EuBa5 in #65
functional: r²SCAN
E_coh: 2.06 eV per atom
DOS at E_F: 0.79 per eV per atom
Sommerfeld constant without mass enhancement: 11.22 mJ/(mol K²)
density ρ: 3.68 g/cm^3

TaNb3Mn8 in P1
functional: r²SCAN
E_coh: 4.46 eV per atom
DOS at E_F: 0.79 per eV per atom
Sommerfeld constant without mass enhancement: 22.3 mJ/(mol K²)
density ρ: 8.56 g/cm^3
energy of formation including the spin-orbit interaction: -0.039 eV per atom

MnMoWTi in #216
functional: r²SCAN
E_coh: 5.43 eV per atom
DOS at E_F: 0.53 per eV per atom
Sommerfeld constant without mass enhancement: 5.00 mJ/(mol K²)
density ρ: 10.92 g/cm^3
energy of formation including the spin-orbit interaction: -0.041 eV per atom

ZnCo2Y5 in #140
functional: r²SCAN
E_coh: 4.05 eV per atom
DOS at E_F: 0.77 per eV per atom
Sommerfeld constant without mass enhancement: 14.48 mJ/(mol K²)
density ρ: 5.42 g/cm^3